TaV2W3Mo6 (Cmmm)
functional: r2SCAN
real part ε_1 of the complex permittivity for 633 nm light: -2.2
imaginary permittivity ε″ at 633 nm: 27

Y6Ag5Au (Cmmm)
functional: r2SCAN
real part ε_1 of the complex permittivity for 633 nm light: -3.8
imaginary permittivity ε″ at 633 nm: 6.1

MoMnPt6 (P4/mmm)
functional: r2SCAN
real part ε_1 of the complex permittivity for 633 nm light: -2.0
imaginary permittivity ε″ at 633 nm: 39

BaIn4F12 (Im-3m)
functional: r2SCAN
real part ε_1 of the complex permittivity for 633 nm light: -0.64
imaginary permittivity ε″ at 633 nm: 0.15

SrCu2GaAl2 (Cmcm)
functional: r2SCAN
real part ε_1 of the complex permittivity for 633 nm light: 4.5
imaginary permittivity ε″ at 633 nm: 29

HfNb2Mo (P4/mmm)
functional: r2SCAN
real part ε_1 of the complex permittivity for 633 nm light: -2.8
imaginary permittivity ε″ at 633 nm: 28

LiFePt6 (Fm-3m)
functional: r2SCAN
real part ε_1 of the complex permittivity for 633 nm light: -15
imaginary permittivity ε″ at 633 nm: 29

Mg2RuB6 (Pbam)
functional: r2SCAN
real part ε_1 of the complex permittivity for 633 nm light: 7.5
imaginary permittivity ε″ at 633 nm: 11